Computed values

Formula; Space group; Functional; Result
triclinic Y7BiMn8Te8O48; No. 2; r2SCAN+U; bulk modulus B_0 149 GPa
YCr; Pbcm; r²SCAN; "ρ 4.97 g/cm^3; energy relative to competing phases 93 meV/atom; cohesion energy 3.71 eV/atom; DOS at the Fermi level 0.45 per eV per atom"